Rb2AuAgS2 in C2/m by DFT-PBEsol -> elastic Debye temperature 115.9 K
Ti4CN2 in P1 by PET-OMAD-S (machine-learned potential) -> elastic Debye temperature 756.3 K
InGa2Sb3 in C222 by PET-MAD-S 1.6+D3(BJ) (machine-learned potential) -> elastic Debye temperature 224.9 K
Ag2CuAl in P4/mmm by DFT-PBEsol -> elastic Debye temperature 286.8 K
ordered In0.25Ga0.5Al0.25Sb in I-4 by DFT-PBEsol -> elastic Debye temperature 242.8 K
Y3GaSe2 in Immm by HSE03 -> elastic Debye temperature 326.2 K
YGe3 in Cmcm by DFT-r2SCAN -> elastic Debye temperature 371.9 K
WTiRu2C4 in Pmm2 by DFT-PBEsol -> elastic Debye temperature 700.9 K
Ga5NP4 in Imm2 by GFN1-xTB (tight binding) -> elastic Debye temperature 384.4 K
ordered Hf2Ir2CoNiAl1.5Ga0.5 in Fmm2 by MACE-MPA-0 (machine-learned potential) -> elastic Debye temperature 228.4 K
CaAg2Ge in R-3m by DFT-PBEsol -> elastic Debye temperature 208.9 K